W$_2$Pd$_2$TiHf (space group Imm2, #44) | DFT-HSE06 | unit cell volume (12 atoms) 203.7 Å³
Pd$_2$Pt$_2$GeSi$_3$ (space group Pm, #6) | DFT-PBEsol | unit-cell volume 240.7 Å³ | number of formula units Z 2 | volume per atom 15.04 Å³
LiTiAl2 (space group P4/mmm) | DFT-r2SCAN | unit cell volume (Z = 1) 61.76 Å³ | volume per atom 15.44 Å³
Al$_3$Sc$_4$N$_7$ (space group Immm, #71) | MACE-MPA-0 (machine-learned potential) | unit cell volume 287.8 Å³ | number of atoms in the cell 28 | volume per atom 10.28 Å³
AlNbB$_4$ (space group P6/mmm, #191) | r²SCAN+rVV10 | unit cell volume (6 atoms) 52.98 Å³
Na$_3$BS$_3$ (space group P$\bar{1}$, #2) | DFT-PBE | conventional cell volume (14 atoms) 297.2 Å³ | volume per atom 21.23 Å³
C$_8$H$_6$Br$_4$ (space group P$\bar{1}$, #2) | HSE06+D3 | cell volume V (18 atoms) 278.1 Å³
Ta2CoNi3 (space group R-3m) | r²SCAN+rVV10 | unit cell volume (hexagonal axes) 223.6 Å³ | number of formula units Z 3
LiBr (space group I4/mmm, #139) | DFT (LDA) | volume of the conventional unit cell (8 atoms) 175.8 Å³ | volume per atom 21.98 Å³
HfRbAsS (space group Pmmn, #59) | DFT-r2SCAN | volume of the conventional unit cell 245.5 Å³ | number of formula units Z 2
Y4RhCl5 (space group C2/m) | r²SCAN+rVV10 | cell volume V (Z = 2) 537.4 Å³
GaAgTe$_2$ (space group Ama2, #40) | PET-OMat-S (machine-learned potential) | unit cell volume 1027 Å³ | number of atoms in the cell 32
SnSe$_2$ (space group R$\bar{3}$m, #166) | optB88-vdW | unit-cell volume (hexagonal axes) 247.7 Å³ | number of atoms in the cell 9
BN (space group P$\bar{6}$m2, #187) | rev-vdW-DF2 | cell volume V 11.81 Å³ | number of formula units Z 1
TiN (space group Cm, #8) | DFT-r2SCAN | unit cell volume 84.48 Å³ | number of formula units Z 4 | volume per atom 10.56 Å³
SnZnP$_2$ (space group C2, #5) | DFT-r2SCAN | unit cell volume (Z = 16) 1450 Å³
Bi$_2$GaIn (space group P$\bar{4}$m2, #115) | DFT-PBEsol | volume of the unit cell 139.0 Å³ | number of formula units Z 1
NbTaNa$_2$O$_6$ (space group P4mm, #99) | DFT-PBE | cell volume V 126.8 Å³ | number of atoms in the cell 10
B$_3$V$_3$N$_8$ (space group Pm, #6) | PET-OMat-S+D3(BJ) (machine-learned potential) | volume of the unit cell (Z = 1) 134.4 Å³
NbTa$_2$Sb (space group P4$_2$/mmc, #131) | PET-MAD-S 1.6 (machine-learned potential) | volume of the conventional unit cell 146.6 Å³ | number of atoms in the cell 8 | volume per atom 18.33 Å³
Al$_2$Pd$_8$Sb (space group C2/m, #12) | DFT-r2SCAN | cell volume V (Z = 2) 337.5 Å³ | volume per atom 15.34 Å³
CrCuCaS$_3$ (space group P2$_1$/m, #11) | DFT-r2SCAN | unit cell volume 214.9 Å³ | number of formula units Z 2
MgRh$_2$Li (space group Fm$\bar{3}$m, #225) | DFT-HSE06 | unit cell volume (16 atoms) 217.2 Å³
PbGe2S6 (space group Fdd2) | DFT-r2SCAN | unit-cell volume 2049 Å³ | number of formula units Z 8